- As1 Be2 N3 [Cmc2$_{1}$, orthorhombic]: r²SCAN dimensionless Fröhlich parameter α (electrons) 0.81, large electron polaron binding energy 91.4 meV, large-polaron mass m$_{pol}$ (electrons) 0.673 m_0, dimensionless Fröhlich parameter α (holes) 1.29, large hole polaron binding energy 146.7 meV, effective mass of the large hole polaron 1.811 m_0
- Ti2SnO6 [P-31m]: r2SCAN+rVV10 dimensionless Fröhlich parameter α (electrons) 1.86, large electron polaron binding energy 158.5 meV, large-polaron mass m$_{pol}$ (electrons) 1.261 m_0, dimensionless Fröhlich parameter α (holes) 3.13, large hole polaron binding energy 279.9 meV, static relative permittivity ε$_{s}$ entering the polaron model 41.4